Crystal, Space group, System, experiment, Theory, Remark, Result
LuCuSn, "P6_3/mmc, hexagonal", -, -, DFT-r2SCAN, -, interband ε2 (3 eV) 11; interband ε2 (5 eV) 9.5
dyscrasite (Ag3Sb), "Pmm2, orthorhombic", -, Ag3Sb (phase not stated): resistivity = 108 μΩ cm, PBEsol+SOC, -, resistivity at 300 K 19 μΩ cm
Pd7ZnAs2, "I4/mmm, tetragonal", -, -, DFT-r2SCAN, -, plasma frequency 4.66 eV; rms Fermi velocity 6.16 ×10⁵ m/s; resistivity times mean free path 15.4 ×10⁻¹⁶ Ω m²; lowest plasma frequency 4.31 eV; highest plasma frequency 5.30 eV; resistivity times mean free path along best axis 12.0 ×10⁻¹⁶ Ω m²
FrFe2Cl6, "C2, monoclinic", -, -, DFT-HSE06, -, theoretical least direct gap 1.82 eV; theoretical band gap with spin-orbit coupling 1.72 eV
Co2MnFe, "P4/mmm, tetragonal", -, -, MEAM (force field), -, highest zone-centre vibration of the computed cell 313.9 cm⁻¹; energy of mixing from CoFe and CoMn in the Pm-3m structure -12.65 meV/atom
Ti6Zn5In, "Immm, orthorhombic", -, -, DFT-r2SCAN, -, "electrons per atom (filled shells, In 5p) 3.1; band centre from the Fermi level (filled shells, In 5p) -2.89 eV"
TbCr4Al8, "I4/mmm, tetragonal", -, -, DFT-r2SCAN, -, percent change of axes for 1 percent of volume (a) 0.31; percent change of axes for 1 percent of volume (c) 0.38
GaSBr, Pca21, -, -, r2SCAN+rVV10, -, mean electron mass 0.45 electron masses
HfZr4Au, "P4/mmm, tetragonal", -, -, PET-OMAD-S (machine-learned potential), -, shear modulus (Hill average) 22.20 GPa; Young's modulus (Hill average) 61.90 GPa; elastic constant C11 130.8 GPa; elastic constant C12 63.64 GPa; elastic constant C13 96.33 GPa; elastic constant C33 106.6 GPa
Nb7Se12, "C2/m, monoclinic", -, -, DFT-HSE06, -, theoretical band gap 0.0 eV
Sc12NiIn3, "P4/mmm, tetragonal", -, -, DFT-r2SCAN, -, nearest neighbours (Sc–Ni) 2.95 Å; nearest neighbours (Sc–Sc) 2.95 Å; nearest neighbours (Sc–In) 3.19 Å
TiV3Ga2, "C2/m, monoclinic", -, -, DFT-r2SCAN, -, states at the Fermi level per eV per atom of its element (Ti 3d) 0.63; states at the Fermi level per eV per atom of its element (V 3d) 0.63; states at the Fermi level per eV per atom of its element (Ga 4s) 0.013; states at the Fermi level per eV per atom of its element (Ga 4p) 0.12
Ti6Pt7Al16, "Fm-3m, cubic", -, -, DFT-r2SCAN, -, reflectance (450 nm) 48 %; reflectance (550 nm) 55 %; reflectance (633 nm) 55 %; reflectance (650 nm) 54 %
TiBO3, "C2/c, monoclinic", "double counting: following, bands: r2scan, kelvin: 600", -, r2SCAN+DMFT at 600 K, -, "magnetic ions' share of the states at the poorer edge of the gap by DMFT, taken as 0 if there is no gap or a wide band sets it 93 %"
"a-O-La-Si (18.2 at.% La and 18.2 at.% Si, balance O)", -, "vanadium substitutional on La, mean value for the sites sampled", -, DFT-HSE06, this method missed its lab check; a learned potential made the glass; often inside a band, vertical level above valence band (charge 0 to -1) 5.71 eV; vertical level below conduction band (charge 0 to -1) 0.12 eV
BaCrTeO6, C2, -, -, r2SCAN and HSE06, -, largest shear thickness coupling k2 11.1 %; largest clamped film e31f 0.89 C/m²; largest harvesting figure 6.1 GPa